Computed values

r²SCAN gives CoPd$_3$ (space group I4/mmm) a total spin moment of 2.94 μB/formula unit.

r²SCAN+U+rVV10 predicts that Br$_4$CoTl (space group P-1) has a net magnetic moment per formula unit of 0.00 μB.

r²SCAN gives Y13Ru2 (space group P-1) a total magnetic moment of 0.00 μB/formula unit.

r²SCAN+rVV10 predicts that Al$_7$InSb$_8$ (space group Pmn2$_1$) has a magnetic moment per formula unit of 0.00 μB.

r²SCAN predicts that N$_3$NaSi$_2$ (space group P6$_1$) has a net moment of 0.00 μB per formula unit.

r²SCAN predicts that As$_2$Co$_2$Sr (space group I4/mmm) (remark: other calculations of this phase find no net moment) has a net magnetic moment of 1.21 μB per formula unit.

r²SCAN+rVV10 gives ZnSiAs2 (space group R3m) a net moment of 0.00 μB/formula unit.

r²SCAN gives Ba$_3$O$_9$PaTi$_2$ (space group P-3m1) a total magnetic moment of 1.00 μB/formula unit.

PBE+U gives Ca3Cr2Si3O12 (space group Ia-3d) (remark: in its own antiferromagnetic order) a total spin moment of 0.00 μB/formula unit.

r²SCAN predicts that CoFe$_3$In (space group Cm) has a magnetic moment of 9.86 μB/formula unit.

PBEsol gives AgIn8 (space group I4/mmm) a total spin moment per formula unit of 0.00 μB.

r²SCAN+U predicts that AgCoO$_4$P (space group I-4) has a total spin moment of 0.00 μB/formula unit.

r²SCAN+rVV10 predicts that GeS$_2$ (germanium disulfide) (space group P4$_2$/nmc) has a total magnetic moment per formula unit of 0.00 μB.

r²SCAN gives half-Heusler GeInLi a magnetic moment of 0.00 μB/formula unit.

r²SCAN+rVV10 predicts that MoO$_7$Si$_2$ (space group P6$_3$/mmc) has a net moment of 0.00 μB/formula unit.

r²SCAN gives Cl$_9$CrTl$_3$W (space group R3m) a total magnetic moment of 0.00 μB per formula unit.

r²SCAN predicts that O$_5$Ru$_2$ (space group C2/c) has a net moment per formula unit of 0.00 μB.

r²SCAN+SOC predicts that Fe$_2$Pd$_3$Zn (space group P4/mmm) (remark: another spin order may be lower) has a net moment of 7.08 μB/formula unit.

r²SCAN predicts that Fe$_3$Zn$_4$ (space group P6$_3$/m) has a total magnetic moment of 7.80 μB per formula unit.

r²SCAN gives Hf$_2$Ni$_9$Zr (space group P4/mmm) a magnetic moment of 0.00 μB per formula unit.

r²SCAN gives B$_2$HfO$_5$ (space group Pbcn) a net magnetic moment of 0.00 μB/formula unit.

r²SCAN gives MgPtBi (space group F-43m) a net moment of 0.00 μB per formula unit.

r²SCAN+rVV10 gives AgBi$_4$La$_2$Pd (space group P4/nmm) a net moment of 0.00 μB/formula unit.

r²SCAN+rVV10 predicts that ThZrBi (space group C2/m) has a total magnetic moment per formula unit of 0.00 μB.